formula & space group & functional & interband absorption edge [eV] & solar absorptance of an opaque sample [%] & luminous transmittance of a 10 nm thick film [%] & hyperbolic bandwidth [eV] & interband ε$_{2}$ averaged over 800–2500 nm \\
\hline
barium calcium boride Ba$_{3}$CaB$_{24}$ & P4/mmm & r2SCAN meta-GGA & 1.91 & 71 & 56 & 0.00 & 0.04 \\
copper tantalum sulfide CuTaS$_{2}$ & P6$_{3}$/mmc & r2SCAN meta-GGA & 0.83 & 61 & 33 & 0.00 & 5.1 \\
intermetallic Hf$_{2}$CoCuSn$_{2}$ & P3m1 & r2SCAN meta-GGA & 0.47 & 49 & 21 & 0.00 & 20 \\